Simulation summary

Bi$_5$MnFe$_4$O$_{15}$ [#1] | r2SCAN+U | magnetic moment per atom 0.00 μB/atom